Computed values

Calculations on nitrogen incorporated on the oxygen sublattice (N_O) in yttrium gallium garnet (Y3Ga5O12) with HSE06 (remark: further charges may be stable) yield a charge-state transition level (0/−1) referenced to the VBM of 2.47 eV and a charge-state transition level (0/−1) under the CBM of 2.87 eV.
With r2SCAN with HSE06 band edges, we obtain for the Ti2Pd/β-Ga2O3(100) contact (remark: this method failed its lab check) a Schottky barrier height for electrons of 0.00 eV and a Schottky barrier height for holes of 4.19 eV.
Calculations on La2PtZn5 (Cmcm) with r2SCAN yield a N(E_F) including spin-orbit coupling of 0.56 per eV per atom and a cohesive energy with SOC of 3.09 eV atom⁻¹.
With r2SCAN, we obtain for the (10-10) surface plane of ZrTiInN (P-3m1, no. 164) (terminated by In (out of ZrTiIn), with ZrTi (out of ZrTiIn) and 2 N beneath) a WF of 3.79 eV.
Calculations on YPd2 (Cmcm, no. 63) with r2SCAN yield a bare intraband plasma frequency ħω_p of 4.35 eV, a lowest of the three principal unscreened plasma energies of 4.02 eV, a lowest plasmon frequency of 10.07 eV, a total solar absorptance of an opaque surface of 49 %, a daylight transmittance of a 10 nm film of 28 % and a hyperbolic spectral bandwidth Δ(ħω) of 0.00 eV.
Calculations on magnesium incorporated on the hafnium sublattice (Mg_Hf) in polar orthorhombic hafnium dioxide (Pca21, no. 29) with HSE06 (remark: the host may rearrange around Mg_Hf(0)) yield a metastable charge-state transition level (0/−1) referenced to the VBM of 1.17 eV and a metastable charge-state transition level (0/−1) under the CBM of 4.91 eV.
With PBEsol, we obtain for Ga2NP (Pmc21, no. 26) a volume of 15.3 Å^3/atom.
Calculations on MoGe (P213, no. 198) with r2SCAN yield a plasma energy of 3.65 eV, an RMS Fermi velocity of 3.43 ×10⁵ m/s and an interconnect figure of merit ρλ of 13.0 ×10⁻¹⁶ Ω m².
Calculations on Mg6ZnIn (P4/mmm, no. 123) with r2SCAN yield a resistivity–mean free path product along the worst axis of 10.3 ×10⁻¹⁶ Ω m².
With HSE06, we obtain for PdB (Cmcm, no. 63) a DOS within ~0.2 eV of E_F of 0.270 states/eV per atom and an average band velocity magnitude at E_F of 7.559 10⁵ m/s.
Calculations on Y5TiN6 (C2/m, no. 12) with r2SCAN yield a formation energy per atom of -1.87 eV atom⁻¹.
With r2SCAN, we obtain for La2CuAg (Amm2) a La 5d partial density of states at the Fermi level per eV per La atom of 1.18, a La 4f partial density of states at the Fermi level per eV per La atom of 0.12, a Cu 3d partial density of states at the Fermi level per eV per Cu atom of 0.067 and an Ag 4d partial density of states at the Fermi level per eV per Ag atom of 0.042.
With r2SCAN, corrected for spin-orbit coupling, we obtain for L12 YbIn3 a formation energy per atom of -0.49 eV atom⁻¹.
Calculations on Ba3Ce2NpN6 (C2/m) with r2SCAN yield a volume of 18.2 Å^3/atom.
Calculations on chalcopyrite CuInTe2(001) covered by cubic ZnTe(100), lattice match 2 with r2SCAN+rVV10 with dielectric-dependent hybrid r2SCAN band edges (remark: not checked against measurements) yield a VBM of ZnTe relative to CuInTe2 of -0.66 eV and a CBM of ZnTe relative to CuInTe2 of 0.86 eV.
With r2SCAN, we obtain for MoRh2Ir (Ama2, no. 40) a N(E_F) of 0.72 per eV per atom.
Calculations on hydrogen at an interstitial site (H_i) in LaBiCu2O2S2 (P4mm, no. 99) with r2SCAN with HSE06 band edges yield a charge-state transition level (+1/0) referenced to the VBM of 1.42 eV and a charge-state transition level (+1/0) under the CBM of 0.00 eV.
Calculations on Rb2CdNpO6 (Fm-3m, no. 225) with r2SCAN yield a Cd magnetic moment of 0.03 Bohr magnetons, a Np magnetic moment of 0.05 Bohr magnetons and an O magnetic moment of 0.14 Bohr magnetons.
With r2SCAN+rVV10, we obtain for Rb2Y2TiSe6 (C2/m, no. 12) an energy offset between the first and second valence bands of 0.00 eV.
With r2SCAN+SOC, we obtain for holes in potassium tetrafluoropalladate(II) (K2PdF4) (C2/m, no. 12) (remark: The holes are so heavy that they may hop rather than move in bands, which the calculation assumes) a thermopower S with 1e+18 carriers/cm³ at 600 K of 875 μV/K, a thermopower S with 1e+19 carriers/cm³ at 600 K of 677 μV/K, a thermopower S with 1e+20 carriers/cm³ at 600 K of 479 μV/K and a thermopower S with 1e+21 carriers/cm³ at 600 K of 280 μV/K.
Calculations on the neutral copper vacancy (V_Cu) (14-fold site) in CoNi3Cu2Al6 (Amm2, no. 38) (supercell of 24 atoms) with r2SCAN yield an average outward displacement of the defect's nearest neighbors of -0.039 Å and a maximum host-atom displacement of 0.086 Å.
With HSE06, we obtain for C11H15NO3 (P-1) a theoretical band gap E_g of 4.29 eV.
Calculations on PaZrCo2 (Amm2) with r2SCAN yield a first-neighbor distance r(Pa–Co) of 2.65 Å and a first-neighbor distance r(Zr–Co) of 2.67 Å.
With HSE06+SOC, we obtain for Si1−xGex (x = 0.90625)/Si1−xGex (x = 0.5), coherently strained to (001)-oriented Si0.5Ge0.5 a CBM of Si0.5Ge0.5 relative to Si0.09375Ge0.90625 of -0.216 eV, a VBM of Si0.09375Ge0.90625 relative to Si0.5Ge0.5 of 0.429 eV, a theoretical bandgap of Si0.09375Ge0.90625 of 0.756 eV and a theoretical bandgap of Si0.5Ge0.5 of 0.968 eV.
With r2SCAN, we obtain for RbK2AsO4 (I-42m, no. 121) a band gap E_g neglecting spin-orbit coupling (r2SCAN) of 4.09 eV.
Calculations on Ba5SnS6 (C2/m, no. 12) with HSE06 yield a theoretical direct band gap of 2.79 eV, a theoretical band gap including spin-orbit coupling of 2.56 eV and a theoretical E_g^dir (with SOC) of 2.79 eV.
Calculations on Se2S (P21, no. 4) (at 8 GPa) with PET-OMAD-S+D3(BJ) (machine-learned potential) yield a volume of 18.8 Å^3/atom.
With r2SCAN, we obtain for NbNi2Zn (P4/mmm) a principal component of the electric field gradient at the niobium site of -3.15 ×10²¹ V/m², an EFG asymmetry parameter η at the Nb site of 0.00, a modulus of the niobium nuclear quadrupole coupling e²Qq/h of 24.4 MHz, a highest-frequency Nb NQR line of 4.07 MHz, a principal component of the electric field gradient at the nickel site of -0.66 ×10²¹ V/m² and an EFG asymmetry parameter η at the Ni site of 0.00.
Calculations on YbPd2Si (Pnma) with r2SCAN yield a Bader partial charge averaged over Yb sites of 1.50 e, a Bader partial charge averaged over Pd sites of -0.80 e and a Bader partial charge averaged over Si sites of 0.11 e.
Calculations on Ca2TiPbO6 (Fm-3m, no. 225) with rSCAN yield a volume of 13.0 Å^3/atom.
Calculations on Ca2MgAg (Amm2, no. 38) with r2SCAN yield a Bader partial charge averaged over Ca sites of 1.27 e, a Bader partial charge averaged over Mg sites of -0.32 e and a Bader partial charge averaged over Ag sites of -2.23 e.
Calculations on a cubic Ir(111)/trigonal SrZn2As2(0001) stack with r2SCAN+rVV10 yield a smallest cross-interface atomic separation of 2.46 Å and an interface dipole of 1.55 eV.